Simulation summary

Al5AuRu4 (space group P4/mmm, #123)
functional: r2SCAN meta-GGA
states at Fermi level with spin-orbit coupling: 0.56 per eV per atom

Ni5RhPt4 (space group P4/mmm)
functional: r2SCAN meta-GGA
states at Fermi level with spin-orbit coupling: 0.99 per eV per atom
cohesive energy with spin-orbit coupling: 4.96 eV/atom

Pt2NiAl (space group I4/mmm)
functional: r2SCAN meta-GGA
states at Fermi level with spin-orbit coupling: 0.62 per eV per atom
cohesive energy with spin-orbit coupling: 5.28 eV/atom

ZnBaSbF (space group P4/nmm, #129)
functional: r2SCAN meta-GGA
states at Fermi level with spin-orbit coupling: 0.06 per eV per atom

IrNb6Sb (space group Pm-3, #200)
functional: r2SCAN meta-GGA
states at Fermi level with spin-orbit coupling: 0.98 per eV per atom

Al2WV6 (space group P-31m, #162)
functional: r2SCAN meta-GGA
states at Fermi level with spin-orbit coupling: 1.08 per eV per atom
cohesive energy with spin-orbit coupling: 4.86 eV/atom

Bi2La6Te3Se (space group C2/m, #12)
functional: r2SCAN+rVV10
states at Fermi level with spin-orbit coupling: 0.44 per eV per atom

MnAg2TlS4 (space group I-42m, #121)
functional: r2SCAN meta-GGA
states at Fermi level with spin-orbit coupling: 0.26 per eV per atom

La4P3Te (space group P63/mmc, #194)
functional: r2SCAN+rVV10
states at Fermi level with spin-orbit coupling: 0.24 per eV per atom

CaSn (space group Cmcm)
functional: r2SCAN meta-GGA
states at Fermi level with spin-orbit coupling: 0.41 per eV per atom

Y2AuGa3 (space group Cm)
functional: r2SCAN meta-GGA
states at Fermi level with spin-orbit coupling: 0.45 per eV per atom

Sc3PdPtIn3 (space group P-6)
functional: r2SCAN meta-GGA
states at Fermi level with spin-orbit coupling: 0.52 per eV per atom

SnZn2Ti2 (space group Cmmm, #65)
functional: r2SCAN meta-GGA
states at Fermi level with spin-orbit coupling: 0.41 per eV per atom

GaPtScGe (space group C2/m, #12)
functional: r2SCAN meta-GGA
states at Fermi level with spin-orbit coupling: 0.41 per eV per atom

ordered Hf0.5Zr0.5As (space group P-3m1, #164)
functional: r2SCAN meta-GGA
states at Fermi level with spin-orbit coupling: 0.30 per eV per atom

Hg6As2Br2Cl (space group P-1)
functional: r2SCAN+rVV10
states at Fermi level with spin-orbit coupling: 0.10 per eV per atom

AlZnPt2Co2Ti2 (space group P-4m2, #115)
functional: r2SCAN meta-GGA
states at Fermi level with spin-orbit coupling: 0.33 per eV per atom
cohesive energy with spin-orbit coupling: 5.00 eV/atom

Ti3ZrHf2N6 (space group C2/m, #12)
functional: r2SCAN meta-GGA
states at Fermi level with spin-orbit coupling: 0.38 per eV per atom
cohesive energy with spin-orbit coupling: 6.91 eV/atom

Ni2CuAuN (space group P4/mmm)
functional: r2SCAN meta-GGA
states at Fermi level with spin-orbit coupling: 0.48 per eV per atom

TlAgGd (space group P-6m2, #187)
functional: r2SCAN meta-GGA
states at Fermi level with spin-orbit coupling: 0.57 per eV per atom

Pd2Y5Sb (space group I4/mcm, #140)
functional: r2SCAN meta-GGA
states at Fermi level with spin-orbit coupling: 0.63 per eV per atom

As16Te3 (space group R-3m)
functional: r2SCAN+rVV10
states at Fermi level with spin-orbit coupling: 0.10 per eV per atom

Au8Zn3Ga2 (space group Cmmm)
functional: r2SCAN meta-GGA
states at Fermi level with spin-orbit coupling: 0.28 per eV per atom

AuCuIr (space group P4/nmm, #129)
functional: r2SCAN meta-GGA
states at Fermi level with spin-orbit coupling: 0.41 per eV per atom

Rh2TaSi (space group Cmcm)
functional: r2SCAN meta-GGA
states at Fermi level with spin-orbit coupling: 0.36 per eV per atom
cohesive energy with spin-orbit coupling: 6.44 eV/atom

In5Cu2Hf4 (space group P2/m, #10)
functional: r2SCAN meta-GGA
states at Fermi level with spin-orbit coupling: 0.55 per eV per atom

Pt7ZnGe2Bi2 (space group I4/mmm)
functional: r2SCAN meta-GGA
states at Fermi level with spin-orbit coupling: 0.45 per eV per atom

Sn2InMg7 (space group I4/mmm, #139)
functional: r2SCAN meta-GGA
states at Fermi level with spin-orbit coupling: 0.18 per eV per atom

PtIr3Zr2Si4 (space group P-4m2, #115)
functional: r2SCAN meta-GGA
states at Fermi level with spin-orbit coupling: 0.30 per eV per atom
cohesive energy with spin-orbit coupling: 6.38 eV/atom

cubic rhenium trioxide
functional: r2SCAN meta-GGA
states at Fermi level with spin-orbit coupling: 0.21 per eV per atom

AlAuNb (space group P63/mmc, #194)
functional: r2SCAN meta-GGA
states at Fermi level with spin-orbit coupling: 0.54 per eV per atom

Fe2Ni6Pt (space group C2/m)
functional: r2SCAN meta-GGA
states at Fermi level with spin-orbit coupling: 0.84 per eV per atom
cohesive energy with spin-orbit coupling: 4.75 eV/atom